DFT (PBEsol) run on Mg2TaN3 (C2/m) finished: unit-cell volume = 248.1 Å³, number of formula units Z = 4
r2SCAN+rVV10 run on AlAgBr3Cl (P1) finished: volume of the unit cell = 179.2 Å³, number of atoms in the cell = 6